Task: estimate the r2SCAN meta-GGA result for PdZn₂O₄ (Imma) (temperature: 600 K).
Answer: frequency below which heat is carried (50%) 59 cm-1 and frequency below which heat is carried (90%) 199 cm-1

Task: estimate the r2SCAN meta-GGA result for ZnMgCaF₆ (P-31c) (temperature: 300 K).
Answer: frequency below which heat is carried (50%) 65 cm-1 and frequency below which heat is carried (90%) 189 cm-1